DFT results

HSE06 predicts that CuBiS2 (Fdd2) has a volume of the conventional unit cell (32 atoms) of 713.1 Å³. SCAN+rVV10 predicts that ScBiTe (No. 129) has a cell volume (6 atoms) of 160.8 Å³ and a volume per atom of 26.80 Å³. GFN1-xTB (tight binding) gives W4SSe7 (No. 156) a unit-cell volume of 223.0 Å³, a number of formula units Z of 1 and a volume per atom of 18.59 Å³. LDA predicts that 1T-titanium diselenide has a unit cell volume of 60.33 Å³ and a number of atoms in the cell of 3.